When ScNi2Sb (Fm-3m) is calculated with DFT-PBEsol, the unit cell volume is 235.0 Å³ and the number of atoms in the cell is 16.